First-principles data

Task: estimate the r²SCAN+rVV10 result for K₂HfSeS₂ (Cmcm, No. 63).
Answer: convex hull distance ΔE_hull 1 meV atom⁻¹, cohesive energy Ec 4.58 eV atom⁻¹, ρ_calc 3.85 g/cc and formation energy E_f calculated with spin–orbit coupling (SOC) -1.678 eV atom⁻¹